Simulation summary

crystal & symmetry & theory & calculated minimum vertical gap between the valence and conduction bands [eV] & calculated band gap including spin-orbit coupling [eV] \\
\hline
C9H7N3O & C2/c & HSE06 & 3.59 & 3.59 \\